Mg4Se3S (Pmn2_1, orthorhombic)
functional: r²SCAN+rVV10 and r²SCAN
average LO phonon energy: 45 meV

AgIn2AsS2 (I-4m2, tetragonal)
functional: DFT (PBEsol)
lowest zone-center optical phonon frequency (negative if imaginary): 37.26 1/cm
average lattice thermal conductivity at 300 K: 2.191 W m⁻¹ K⁻¹
κ_L perpendicular to c at 300 K: 2.692 W m⁻¹ K⁻¹
average κ_L at 300 K (isotopically pure): 2.196 W m⁻¹ K⁻¹

half-Heusler TiIrSn
functional: r2SCAN meta-GGA
avg. Bader vol. (Ti): 11.1 Å^3
avg. Bader vol. (Ir): 26.7 Å^3
avg. Bader vol. (Sn): 21.0 Å^3

Cd4TeSe3 (Pmm2, orthorhombic), chromium on the cadmium site, site 2h at 0.5 0.26 0.54, in the growth that favours it most
functional: r²SCAN+rVV10 with HSE06 band edges
ΔE_f(q = +2) with the Fermi energy at the VBM: 0.71 eV
ΔE_f(q = +1) with the Fermi energy at the VBM: 0.48 eV
ΔE_f(q = 0) with the Fermi energy at the VBM: 0.90 eV
ΔE_f(q = -1) with the Fermi energy at the VBM: 2.44 eV